Simulation summary

lanthanum copper platinum oxide (La₂CuPtO₆) in #12
functional: r2SCAN+U
Cu quadrupolar coupling constant C_Q (absolute value): 97.4 MHz
highest nuclear quadrupole resonance frequency of copper: 48.7 MHz

Y-Ag-Ga-Al compound YAgGa₂Al₂ in #164
functional: r²SCAN
Ga quadrupolar coupling constant C_Q (absolute value): 31.5 MHz
highest nuclear quadrupole resonance frequency of gallium: 15.8 MHz
V_zz at the Al nucleus: 1.81 ×10²¹ V/m²
asymmetry parameter of the electric field gradient at Al: 0.00
Al quadrupolar coupling constant C_Q (absolute value): 6.42 MHz
highest nuclear quadrupole resonance frequency of aluminum: 1.93 MHz

MnTaO4 in C2/m
functional: r2SCAN+U
Ta quadrupolar coupling constant C_Q (absolute value): 1192 MHz
highest nuclear quadrupole resonance frequency of tantalum: 240 MHz

C₇H₈ClNOZn in #19
functional: r2SCAN+rVV10
Zn quadrupolar coupling constant C_Q (absolute value): 15.1 MHz
highest nuclear quadrupole resonance frequency of zinc: 4.09 MHz
V_zz at the O nucleus: 15.6 ×10²¹ V/m²
asymmetry parameter of the electric field gradient at O: 0.65
O quadrupolar coupling constant C_Q (absolute value): 9.67 MHz
highest nuclear quadrupole resonance frequency of oxygen: 2.71 MHz

magnesium hafnium zirconium nitride (MgHf₃Zr₄N₈) in #166
functional: r²SCAN
Hf quadrupolar coupling constant C_Q (absolute value): 191 MHz
highest nuclear quadrupole resonance frequency of hafnium: 37.1 MHz

Rb2GaBS4 in Fddd
functional: r2SCAN+rVV10
Ga quadrupolar coupling constant C_Q (absolute value): 13.0 MHz
highest nuclear quadrupole resonance frequency of gallium: 6.52 MHz
V_zz at the B nucleus: -0.02 ×10²¹ V/m²
asymmetry parameter of the electric field gradient at B: 1
B quadrupolar coupling constant C_Q (absolute value): 0.020 MHz
highest nuclear quadrupole resonance frequency of boron: 0.012 MHz

LiMnO4 in Cmcm
functional: r²SCAN
Mn quadrupolar coupling constant C_Q (absolute value): 6.60 MHz
highest nuclear quadrupole resonance frequency of manganese: 1.79 MHz

Ba-Sr-In compound BaSrIn in #107
functional: r²SCAN
Sr quadrupolar coupling constant C_Q (absolute value): 19.2 MHz
highest nuclear quadrupole resonance frequency of strontium: 3.20 MHz